When NbCo₂B₂ (I4/mmm) is calculated with GAM, the cell volume V is 93.71 Å³ and the number of atoms in the cell is 10.
We ran GGA-PBEsol on Rb₂PbBr₂I₂ (I4/mmm) and found that its unit cell volume (14 atoms) is 620.9 Å³.
When Na₂S₂O₅ (P2₁/m) is calculated with r²SCAN, the volume of the unit cell is 248.8 Å³, the number of atoms in the cell is 18 and the volume per atom is 13.82 Å³.
When Fe₂AsI (P-6m2) is calculated with GGA-PBEsol, the volume of the unit cell (4 atoms) is 70.42 Å³ and the volume per atom is 17.61 Å³.
When Lu₂ZrN₃ (P-3m1) is calculated with mBEEF, the unit cell volume (Z = 1) is 77.09 Å³.
We ran GGA-PBEsol on AcLaTl₂Te₃Se (P1) and found that its conventional cell volume is 575.9 Å³ and its number of formula units Z is 2.
When Ba₂Mg₃Si₄ (C2/m) is calculated with r²SCAN, the volume of the conventional unit cell is 871.9 Å³, the number of formula units Z is 4 and the volume per atom is 24.22 Å³.
We ran r²SCAN on alpha-rhombohedral boron and found that its unit cell volume (hexagonal axes) is 260.3 Å³, its number of atoms in the cell is 36 and its volume per atom is 7.230 Å³.
When Hf3Ir2CuInSb2 (Imm2) is calculated with GGA-PBEsol, the unit cell volume is 363.6 Å³ and the number of atoms in the cell is 18.
We ran CHGNet 0.3.0 (machine-learned potential) on ZnNiO₂ (R-3m) and found that its unit cell volume (hexagonal axes, 12 atoms) is 117.3 Å³.
When TiTaRe₂ (Fm-3m) is calculated with r²SCAN+rVV10, the conventional cell volume (Z = 4) is 247.7 Å³.
When Mn₂Rh₃Ni₃ (P-4m2) is calculated with MACE-MPA-0 (machine-learned potential), the conventional cell volume is 103.0 Å³ and the number of atoms in the cell is 8.
When YRu₂B₂ (Fddd) is calculated with r²SCAN, the conventional cell volume is 570.4 Å³, the number of formula units Z is 8 and the volume per atom is 14.26 Å³.
We ran r²SCAN on Mg₄V₇Tc₅O₂₄ (R3) and found that its cell volume (hexagonal axes) is 1226 Å³, its number of formula units Z is 3 and its volume per atom is 10.22 Å³.
When Zr₂Te (P4/nmm) is calculated with r²SCAN+rVV10, the cell volume V (Z = 2) is 146.9 Å³.
When Hg4ZnSe5 (I-4m2) is calculated with PET-MAD-S 1.6 (machine-learned potential), the cell volume is 564.6 Å³, the number of formula units Z is 2 and the volume per atom is 28.23 Å³.
When Ba₂SbTaO₆ (P4/mmm) is calculated with r²SCAN, the volume of the conventional unit cell is 150.8 Å³ and the number of formula units Z is 1.
When K₇AgCrV₈Te₇O₄₈ (P3) is calculated with r²SCAN, the unit-cell volume is 1043 Å³ and the number of atoms in the cell is 72.
When YZrIrO₆ (P2₁/c) is calculated with r²SCAN, the unit cell volume (Z = 4) is 446.0 Å³.
We ran GGA-PBEsol on Mn₂RhB₂ (Cmmm) and found that its volume of the unit cell is 93.03 Å³, its number of formula units Z is 2 and its volume per atom is 9.303 Å³.
We ran GGA-PBEsol on ScYAsSb (R3m) and found that its unit cell volume (hexagonal axes) is 288.1 Å³ and its number of atoms in the cell is 12.
We ran PET-OMat-S (machine-learned potential) on MgMnRu₄Ga₂ (P4/mmm) and found that its unit cell volume is 111.4 Å³ and its number of atoms in the cell is 8.
We ran AM05 on NaAuCdS2 (P3m1) and found that its cell volume V is 111.3 Å³ and its number of formula units Z is 1.
When Si₃Ni₂ (I4/mmm) is calculated with BEEF-vdW, the unit cell volume is 122.9 Å³, the number of atoms in the cell is 10 and the volume per atom is 12.29 Å³.
When LuPd4 (I4/m) is calculated with PET-OMat-S (machine-learned potential), the volume of the unit cell (Z = 2) is 167.7 Å³ and the volume per atom is 16.77 Å³.
We ran r²SCAN+rVV10 on Ni₅AsSe₂ (I4/mmm) and found that its unit-cell volume (16 atoms) is 230.2 Å³ and its volume per atom is 14.39 Å³.
When NbNiB (Cmcm) is calculated with r²SCAN, the unit cell volume is 133.1 Å³ and the number of atoms in the cell is 12.
When Na3YBr6 (P21/c) is calculated with r²SCAN, the cell volume (Z = 2) is 592.0 Å³.
When NaReN2 (P63/mmc) is calculated with r²SCAN, the unit cell volume is 84.48 Å³ and the number of formula units Z is 2.
We ran r²SCAN on In₂Se₅ (I4/m) and found that its unit cell volume is 393.1 Å³ and its number of atoms in the cell is 14.
When W₅RuIr₄ (P4/mmm) is calculated with r²SCAN, the unit cell volume is 148.6 Å³, the number of formula units Z is 1 and the volume per atom is 14.86 Å³.
When Sn2P2O7 (I41md) is calculated with r²SCAN, the conventional cell volume (44 atoms) is 1739 Å³ and the volume per atom is 39.53 Å³.